Simulation summary

Formula; Space group; Theory; Result
NaCO2; P21/c; SevenNet-0+D3(BJ) (machine-learned potential); unit-cell volume (16 atoms) 189.0 Å³
Ge₇C; P4̄3m, #215; DFT (PBEsol); "unit-cell volume 159.9 Å³; number of atoms in the cell 8"
WNiP; P-62m; DFT (r2SCAN); unit-cell volume (Z = 3) 109.4 Å³
K₄Cr₅O₁₀; R3̄m, #166; DFT (r2SCAN); "unit-cell volume (hexagonal axes) 673.2 Å³; number of formula units Z 3"